| Crystal | Space group | Case | Functional | Result |
|---|---|---|---|---|
| CuSe$_2$Sr | P4/mmm | - | N12-SX | electronic DOS in a window of about ±0.2 eV centered on the Fermi energy 0.201 states/eV per atom; average Fermi velocity 10.52 10⁵ m/s |
| Ge$_2$W | I4/mmm | +3.6% biaxial strain in the (001) plane, other dimensions held | HSE06 | electronic DOS in a window of about ±0.2 eV centered on the Fermi energy 0.096 states/eV per atom; total energy per atom referenced to zero strain 53.97 meV atom⁻¹; ⟨σ$_∥$⟩ (tension positive) 14.73 GPa |
| Cu$_2$FePt | I$\bar{4}$m2 | - | r2SCAN | electronic DOS in a window of about ±0.2 eV centered on the Fermi energy 0.581 states/eV per atom; average Fermi velocity 3.406 10⁵ m/s; spin polarisation of the electronic states near the Fermi level -58.68 %; highest spin magnetic moment among all atomic sites 3.352 μ_B; orbital moment m$_{orb}$ of the most strongly magnetic element 0.053 μ_B |
| Ag$_2$CoCu | P4/mmm | on the lattice of CoPt2Cu | r2SCAN+SOC | electronic DOS in a window of about ±0.2 eV centered on the Fermi energy 0.395 states/eV per atom; highest spin magnetic moment among all atomic sites 1.985 μ_B; maximum absolute m$_{orb}$ over all atomic sites 0.081 μ_B |